Cs₂Te₂ (space group Cmmm, orthorhombic) by r2SCAN+rVV10 → total magnetic moment 0.00 μB per formula unit
Co3Pd (space group P63/mmc) by WC → total magnetic moment 5.73 μB per formula unit
SnPd₅Te₂ (space group I4/mmm, tetragonal) by DFT (r2SCAN) → total magnetic moment 0.00 μB per formula unit
Ir₄Mn₃MgLi₈ (space group P4̄2m, tetragonal) by DFT-PBE (remark: another spin order may be lower) → total magnetic moment 3.44 μB per formula unit
Cr₂MgO₄ (space group Cmcm, orthorhombic) by DFT-PBEsol (remark: in its own antiferromagnetic order) → total magnetic moment 0.00 μB per formula unit
MnFeS₃ (space group P2₁/m, monoclinic) by PBEsol+SOC (remark: other calculations of this phase find no net moment) → total magnetic moment 3.36 μB per formula unit
rock salt EuO by hybrid DFT (HSE06) → total magnetic moment 7.0 μB per formula unit
Ga₃AlRu₄Mn₄Nb₄ (space group P4̄3m, cubic) by DFT (r2SCAN) (remark: another spin order may be lower) → total magnetic moment 3.96 μB per formula unit
PbBr₂ (space group P2₁/m, monoclinic) by DFT (r2SCAN) → total magnetic moment 0.00 μB per formula unit
Al₄NiCe (space group Cmcm, orthorhombic) by DFT (r2SCAN) → total magnetic moment 0.00 μB per formula unit
ThOF2 (space group P21/m) by DFT (r2SCAN) → total magnetic moment 0.00 μB per formula unit
Fe₈ScTb₂PrSi₄C₄ (space group C2/c, monoclinic) by DFT (r2SCAN) (remark: 4f moments left out) → total magnetic moment 0.00 μB per formula unit
Cs3Ca2I2Cl5 (space group I4/mmm) by DFT (r2SCAN) → total magnetic moment 0.00 μB per formula unit
ReF₆ (space group R3̄, rhombohedral) by rev-vdW-DF2 (remark: another spin order may be lower) → total magnetic moment 1.00 μB per formula unit
Ga₈In₇Hf₂₄B₂₄ (space group P6̄2m, hexagonal) by DFT (r2SCAN) → total magnetic moment 0.00 μB per formula unit
C₁₄H₈ClCuN₅O₄ (space group Cc, monoclinic) by r2SCAN+rVV10 → total magnetic moment 1.00 μB per formula unit
MoMn₃Nb₂ (space group R3̄m, rhombohedral) by DFT-PBEsol (remark: another spin order may be lower) → total magnetic moment 3.00 μB per formula unit
Lu₂EuSe₃ (space group P3̄m1, trigonal) by DFT (r2SCAN) → total magnetic moment 0.00 μB per formula unit
MgY₄ (space group I4/mmm, tetragonal) by DFT (r2SCAN) → total magnetic moment 1.2 μB per formula unit
BiBa (space group P4/mmm, tetragonal) by r2SCAN+rVV10 → total magnetic moment 0.00 μB per formula unit
Mo₂Ba₃O₇ (space group I4/mmm, tetragonal) by DFT (r2SCAN) → total magnetic moment 0.00 μB per formula unit
Co₄CrTi₃Si₄ (space group P6̄2m, hexagonal) by DFT (r2SCAN) (remark: the magnetic order is undecided) → total magnetic moment 1.49 μB per formula unit
SrBa₂TeO₆ (space group R3̄, rhombohedral) by hybrid DFT (HSE06) → total magnetic moment 0.00 μB per formula unit
Ir2HgZnIn4 (space group P42/m) by hybrid DFT (HSE06) → total magnetic moment 0.00 μB per formula unit